First-principles data

A complex of zirconium at the hafnium position and the lithium interstitial in monoclinic HfO2 (space group P2_1/c) was studied in HSE06 (remark: some electrons of Zr_Hf–Li_i(0) may be the host's own), where its total magnetic moment in charge state 0 equals 1 Bohr magnetons.
Within HSE06, boron at the gallium position in wurtzite GaN is found to have a total magnetic moment in charge state +1 of 1 Bohr magnetons and a total magnetic moment in charge state 0 of 0 Bohr magnetons.
Within HSE06, a complex of aluminum at the boron position and a boron monovacancy in h-BN (remark: Al_B–v_B(0) has rearranged away from the named sites) is found to have a total magnetic moment in charge state 0 of 1 Bohr magnetons.
A complex of lanthanum at the aluminum position and an aluminum monovacancy in sapphire (Al2O3) was studied in HSE06 (remark: La_Al–v_Al(0) can rearrange into a lower defect; the host may rearrange around La_Al–v_Al(0); La_Al–v_Al can rearrange into a lower defect), where its total magnetic moment in charge state 0 equals 1 Bohr magnetons.
A complex of lanthanum at the hafnium position and tungsten at the hafnium position in hafnium zirconium oxide (HfZrO4) (space group Pc) (alloy in an ordered configuration) was studied in HSE06 (remark: some electrons of La_Hf–W_Hf(-4) may be the host's own), where its total magnetic moment in charge state -4 equals 1 Bohr magnetons.
Within HSE06, a complex of hafnium at the zirconium position and yttrium at the zirconium position in m-ZrO2 is found to have a total magnetic moment in charge state +1 of 2 Bohr magnetons, a total magnetic moment in charge state 0 of 1 Bohr magnetons and a total magnetic moment in charge state -1 of 0 Bohr magnetons.
A complex of hafnium at the indium position and a gallium monovacancy in monoclinic indium gallium zinc oxide (InGaZnO4) (space group P2/m) (alloy in an ordered configuration) was studied in HSE06 (remark: Hf_In–v_Ga can rearrange into a lower defect), where its total magnetic moment in charge state -1 equals 1 Bohr magnetons and its total magnetic moment in charge state -2 equals 0 Bohr magnetons.